| Crystal | Symmetry | Theory | Color coordinate L* | Redness (a*) | CIELAB yellow-blue coordinate b* | Chroma in the CIE L*a*b* colour space |
|---|---|---|---|---|---|---|
| LaMg4In2 | P42/mnm | r²SCAN | 83 | 2 | 2 | 3 |
| Ta2PdAl3 | P63/mmc | r²SCAN | 77 | 0.00 | 0.00 | 0.00 |
| ScNb2Rh9 | P4/mmm | r²SCAN | 83 | 4 | 1 | 4 |
| tetragonal K-Au-In compound KAu3In4 | P4/mmm, no. 123 | r²SCAN | 90 | -1 | 7 | 7 |
| orthorhombic NiRhAs (nickel rhodium arsenide) | Pnma, no. 62 | r²SCAN | 76 | 0.00 | 0.00 | 0.00 |
| hexagonal Ho-V-Sn compound HoV6Sn6 | P6/mmm, no. 191 | r²SCAN | 73 | 2 | 3 | 3 |
| Pd3PtAl3Si | R3 | r²SCAN | 76 | -2 | 0.00 | 2 |
| orthorhombic W-Tc-Ir compound WTcIr2 | Cmcm, no. 63 | r²SCAN | 80 | 0.00 | -3 | 3 |
| monoclinic La-Co-Ru compound La8Co2Ru | C2/m, no. 12 | r²SCAN | 81 | 0.00 | 2 | 2 |
| orthorhombic Y-Pt-Au-Al compound Y2PtAuAl4 | Amm2, no. 38 | r²SCAN | 79 | 1 | 1 | 1 |
| orthorhombic Mo-Ru-Rh-Ir compound MoRuRhIr | Pmmm, no. 47 | r²SCAN | 87 | 1 | -1 | 1 |
| monoclinic Ge3Se4 | C2/m, no. 12 | r²SCAN | 71 | -1 | -2 | 2 |
| orthorhombic Mo-Rh-Ir compound Mo3Rh2Ir3 | Immm, no. 71 | r²SCAN | 87 | -1 | 2 | 2 |
| orthorhombic Nb-Ir-Pd compound Nb14IrPd | Cmmm, no. 65 | r²SCAN | 84 | 0.00 | 7 | 7 |
| tetragonal Fe-Co-Ga compound FeCoGa2 | I4/mmm, no. 139 | r²SCAN | 75 | 2 | 3 | 4 |
| orthorhombic Zr-Rh-Al compound Zr2RhAl | Amm2, no. 38 | r²SCAN | 80 | 3 | 5 | 6 |